DFT results

* Na2MnS2 (Ibam): DFT-r2SCAN total magnetic moment per formula unit 0.00 μB
* C32H28Cu2N4O12 (P-1): r²SCAN+rVV10 total magnetic moment per formula unit 1.00 μB
* K3SbFe2O6 (C2/m, no. 12): PBE+U total magnetic moment per formula unit 0.00 μB
* Ho2O2Te (I4/mmm, no. 139): DFT-r2SCAN (remark: 4f moments left out) total magnetic moment per formula unit 0.00 μB
* V8Ga2Al (C2/m, no. 12): DFT-r2SCAN total magnetic moment per formula unit 0.00 μB
* VMnB8 (P2_12_12, no. 18): DFT-r2SCAN (remark: the magnetic order is undecided) total magnetic moment per formula unit 0.08 μB
* MgMnRu2 (P4/mmm): DFT-r2SCAN total magnetic moment per formula unit 0.00 μB
* cubic Laves phase ZrMo2: vdW-DF-cx total magnetic moment per formula unit 0.00 μB
* Hg8Cd7PdO16 (C2/m): DFT-HSE06 total magnetic moment per formula unit 2.00 μB
* CdCr2GeO6 (R3, no. 146): PBEsol+U (remark: another spin order may be lower) total magnetic moment per formula unit 6.0 μB
* ZnIrF6 (R-3, no. 148): vdW-DF-C09 total magnetic moment per formula unit 1.00 μB
* monoclinic TlGaSe2: DFT-r2SCAN total magnetic moment per formula unit 0.00 μB